Simulation summary

Ba2Ag4InSi3 (space group P-4m2) by LDA => cell volume V 215.4 Å³, number of formula units Z 1
Zr6IrN (space group P-1) by r²SCAN => cell volume V 154.9 Å³, number of formula units Z 1, volume per atom 19.36 Å³
CsSrBrCl2 (space group P4_2/mcm) by r2SCAN+rVV10 => cell volume V 735.2 Å³, number of atoms in the cell 20
TaNbN2 (space group Pmc2_1) by PBE => cell volume V 104.2 Å³, number of atoms in the cell 8